{"formula": "paraelectric lithium niobate", "sg": "R-3c", "xc": "the Bethe-Salpeter equation (on r²SCAN's bands, from G0W0's gap)", "calculated energy of the lowest optically active exciton (with Eg from G0W0) [eV]": 3.98}